Simulation summary

Pd6Cu3In (P21/m) by r2SCAN => unit cell volume 288.0 Å³, number of formula units Z 2
ORuTi$_2$ (Pmm2) by r2SCAN => unit cell volume (Z = 18) 902.9 Å³
LaCu2Sn2 (P4/nmm) by PBEsol => unit cell volume (10 atoms) 208.5 Å³, volume per atom 20.85 Å³
AlGa$_7$N$_8$ (P3m1) by PBE => unit cell volume 185.9 Å³, number of formula units Z 1